Computed values

When Ba5V3O12F in P63/m is calculated with r2SCAN shifted to the HSE06 gap, the n(E ⊥ c) at 589 nm is 1.89 and the real part of the refractive index for E ∥ c at 589 nm is 1.88. When antifluorite Mg2Ge in #225 is calculated with an optimally tuned hybrid with spin-orbit coupling, the calculated Eg is 0.46 eV. Experiment gives Mg2Ge (Fm-3m) a band gap of 0.57 eV. We ran HSE06 on CdHf6N4 in #63 and found that its calculated Eg is 0.00 eV. We ran r²SCAN on CaMgAg in #107 (remark: doubtful) and found that its electronic DOS in a window of about ±0.2 eV centered on the Fermi energy is 0.494 states/eV per atom.